{"formula": "tetragonal La2Ag2O2SeS", "sg": "P4mm, tetragonal", "xc": "r2SCAN+SOC", "intrinsic thermopower at 900 K with a scattering rate proportional to the density of states [μV K⁻¹]": -855}
{"formula": "Zn2Si2AsP3", "sg": "C2", "xc": "r2SCAN+SOC", "intrinsic thermopower at 900 K with a scattering rate proportional to the density of states [μV K⁻¹]": -103}
{"formula": "orthorhombic NaLi3Si6", "sg": "Pnma, orthorhombic", "xc": "HSE06+SOC", "intrinsic thermopower at 300 K with a scattering rate proportional to the density of states [μV K⁻¹]": 682, "intrinsic thermopower at 600 K with a scattering rate proportional to the density of states [μV K⁻¹]": 360, "intrinsic thermopower at 900 K with a scattering rate proportional to the density of states [μV K⁻¹]": 246}
{"formula": "orthorhombic Li2La2Si3", "sg": "Cmcm, orthorhombic", "xc": "r2SCAN+SOC", "remark": "The undoped crystal's own electrons and holes change the coefficient by 10 μV/K or more up to 10²⁰ per cm³ at 300 K, up to 10²¹ at 600 K and up to 10²¹ at 900 K, and the second set's often at heavier doping and lower temperature too. Those values, of which some even have their sign reversed, hang on the overlap, and on giving electrons and holes the same relaxation time. r2SCAN can close a real gap. HSE06 gives these bands no gap", "intrinsic thermopower at 300 K with a scattering rate proportional to the density of states [μV K⁻¹]": 16, "intrinsic thermopower at 600 K with a scattering rate proportional to the density of states [μV K⁻¹]": 18, "intrinsic thermopower at 900 K with a scattering rate proportional to the density of states [μV K⁻¹]": 15}
{"formula": "monoclinic LuBiO4", "sg": "C2/c, monoclinic", "xc": "r2SCAN+SOC", "remark": "The undoped crystal's own electrons and holes change the coefficient by 10 μV/K or more up to 10¹⁹ per cm³ at 900 K, and the second set's often at heavier doping and lower temperature too. Those values, of which some even have their sign reversed, hang on the gap, and on giving electrons and holes the same relaxation time. r2SCAN usually makes a gap too narrow. HSE06 gives these bands a gap of 2.07 eV", "intrinsic thermopower at 600 K with a scattering rate proportional to the density of states [μV K⁻¹]": -794, "intrinsic thermopower at 900 K with a scattering rate proportional to the density of states [μV K⁻¹]": -510}
{"formula": "Ge3SeS2", "sg": "P21/m", "xc": "HSE06+SOC", "intrinsic thermopower at 600 K with a scattering rate proportional to the density of states [μV K⁻¹]": -599, "intrinsic thermopower at 900 K with a scattering rate proportional to the density of states [μV K⁻¹]": -352}
{"formula": "orthorhombic ZrSnTe4", "sg": "Cmc2_1, orthorhombic", "xc": "HSE06+SOC", "intrinsic thermopower at 300 K with a scattering rate proportional to the density of states [μV K⁻¹]": 539, "intrinsic thermopower at 600 K with a scattering rate proportional to the density of states [μV K⁻¹]": 310, "intrinsic thermopower at 900 K with a scattering rate proportional to the density of states [μV K⁻¹]": 225}
{"formula": "Na2S5", "sg": "Pnma", "xc": "r2SCAN+SOC", "intrinsic thermopower at 900 K with a scattering rate proportional to the density of states [μV K⁻¹]": -142}
{"formula": "PbFCl-type NdSeF", "xc": "r2SCAN+SOC", "intrinsic thermopower at 600 K with a scattering rate proportional to the density of states [μV K⁻¹]": -636, "intrinsic thermopower at 900 K with a scattering rate proportional to the density of states [μV K⁻¹]": -512}
{"formula": "HfAuGa", "sg": "P-6m2", "xc": "HSE06+SOC", "intrinsic thermopower at 300 K with a scattering rate proportional to the density of states [μV K⁻¹]": 49, "intrinsic thermopower at 600 K with a scattering rate proportional to the density of states [μV K⁻¹]": 98, "intrinsic thermopower at 900 K with a scattering rate proportional to the density of states [μV K⁻¹]": 96}
{"formula": "ZrPdSi", "sg": "Pnma", "xc": "r2SCAN+SOC", "remark": "The undoped crystal's own electrons and holes change the coefficient by 10 μV/K or more up to 10²¹ per cm³ at 300 K, up to 10²¹ at 600 K and up to 10²¹ at 900 K, and the second set's often at heavier doping and lower temperature too. Those values, of which some even have their sign reversed, hang on the overlap, and on giving electrons and holes the same relaxation time. HSE06 gives these bands no gap", "intrinsic thermopower at 300 K with a scattering rate proportional to the density of states [μV K⁻¹]": -22, "intrinsic thermopower at 600 K with a scattering rate proportional to the density of states [μV K⁻¹]": -29, "intrinsic thermopower at 900 K with a scattering rate proportional to the density of states [μV K⁻¹]": -24}
{"formula": "monoclinic Ti3SnO7", "sg": "P2_1/m, monoclinic", "xc": "r2SCAN+SOC", "intrinsic thermopower at 900 K with a scattering rate proportional to the density of states [μV K⁻¹]": 210}
{"formula": "orthorhombic Li2PdO2", "sg": "Immm, orthorhombic", "xc": "r2SCAN+SOC", "intrinsic thermopower at 900 K with a scattering rate proportional to the density of states [μV K⁻¹]": -812}
{"formula": "cubic Sc3GaC", "sg": "Pm-3m, cubic", "xc": "HSE06+SOC", "intrinsic thermopower at 300 K with a scattering rate proportional to the density of states [μV K⁻¹]": 24, "intrinsic thermopower at 600 K with a scattering rate proportional to the density of states [μV K⁻¹]": 25, "intrinsic thermopower at 900 K with a scattering rate proportional to the density of states [μV K⁻¹]": 17}
{"formula": "AgBiOS", "sg": "P4/nmm", "xc": "r2SCAN+SOC", "remark": "The undoped crystal's own electrons and holes change the coefficient by 10 μV/K or more up to 10¹⁸ per cm³ at 600 K and up to 10¹⁹ at 900 K, and the second set's often at heavier doping and lower temperature too. Those values, of which some even have their sign reversed, hang on the gap, and on giving electrons and holes the same relaxation time. r2SCAN usually makes a gap too narrow. HSE06 gives these bands a gap of 1.12 eV", "intrinsic thermopower at 600 K with a scattering rate proportional to the density of states [μV K⁻¹]": -557, "intrinsic thermopower at 900 K with a scattering rate proportional to the density of states [μV K⁻¹]": -369}
{"formula": "monoclinic YBiO4", "sg": "P2/c, monoclinic", "xc": "r2SCAN+SOC", "remark": "The undoped crystal's own electrons and holes change the coefficient by 10 μV/K or more up to 10¹⁸ per cm³ at 900 K, and the second set's often at heavier doping and lower temperature too. Those values hang on the gap, and on giving electrons and holes the same relaxation time. r2SCAN usually makes a gap too narrow. HSE06 gives these bands a gap of 2.20 eV", "intrinsic thermopower at 900 K with a scattering rate proportional to the density of states [μV K⁻¹]": -663}